compound; space group; method; result
CoCu2Cl5; Cm; r2SCAN+U+rVV10; "Co quadrupolar coupling constant CQ (absolute value) 74.2 MHz; highest-frequency Co NQR line 15.4 MHz"
Y3CaBa3Te8; R-3m; r2SCAN+rVV10; "Ca quadrupolar coupling constant CQ (absolute value) 0.188 MHz; highest-frequency Ca NQR line 0.040 MHz; EFG tensor eigenvalue Vzz for Y 2.49 ×10²¹ V/m²; Y-site field-gradient asymmetry parameter 0.28"
LiBa2GaO4; P21/m; r²SCAN; "Ga quadrupolar coupling constant CQ (absolute value) 10.0 MHz; highest-frequency Ga NQR line 5.02 MHz"
BaSr2AlO4F; I4/mcm; r²SCAN; "Sr quadrupolar coupling constant CQ (absolute value) 27.5 MHz; highest-frequency Sr NQR line 4.43 MHz; EFG tensor eigenvalue Vzz for Al -1.76 ×10²¹ V/m²; Al-site field-gradient asymmetry parameter 0.00; Al quadrupolar coupling constant CQ (absolute value) 6.24 MHz; highest-frequency Al NQR line 1.87 MHz"
Zr3Co2Ru; Cmmm; r²SCAN; "Ru quadrupolar coupling constant CQ (absolute value) 15.1 MHz; highest-frequency Ru NQR line 4.09 MHz"
Ag2Pd3Sr; P6/mmm; r²SCAN; "Pd quadrupolar coupling constant CQ (absolute value) 89.7 MHz; highest-frequency Pd NQR line 23.9 MHz; EFG tensor eigenvalue Vzz for Ag -11.6 ×10²¹ V/m²; Ag-site field-gradient asymmetry parameter 0.00"
ZnCo2Hf; P4/mmm; r²SCAN; "Co quadrupolar coupling constant CQ (absolute value) 27.1 MHz; highest-frequency Co NQR line 5.75 MHz; EFG tensor eigenvalue Vzz for Zn 2.95 ×10²¹ V/m²; Zn-site field-gradient asymmetry parameter 0.00; Zn quadrupolar coupling constant CQ (absolute value) 8.71 MHz; highest-frequency Zn NQR line 2.61 MHz"
SrS2 (strontium disulfide); Immm; r2SCAN+rVV10; "S quadrupolar coupling constant CQ (absolute value) 46.9 MHz; highest-frequency S NQR line 23.4 MHz"
TaPtNiO6; P42nm; r2SCAN+U; "Ta quadrupolar coupling constant CQ (absolute value) 729 MHz; highest-frequency Ta NQR line 142 MHz"
ScMg2Ir; Cmcm; r²SCAN; "Mg quadrupolar coupling constant CQ (absolute value) 8.63 MHz; highest-frequency Mg NQR line 2.32 MHz"
CaLa2RhO6; P21/c; r²SCAN; "La quadrupolar coupling constant CQ (absolute value) 59.7 MHz; highest-frequency La NQR line 12.7 MHz; EFG tensor eigenvalue Vzz for Rh -17.6 ×10²¹ V/m²; Rh-site field-gradient asymmetry parameter 0.19"
NbOI2Cl; C2; r2SCAN+rVV10; "O quadrupolar coupling constant CQ (absolute value) 1.13 MHz; highest-frequency O NQR line 0.337 MHz; EFG tensor eigenvalue Vzz for Cl -11.0 ×10²¹ V/m²; Cl-site field-gradient asymmetry parameter 0.43; Cl quadrupolar coupling constant CQ (absolute value) 21.8 MHz; highest-frequency Cl NQR line 11.2 MHz"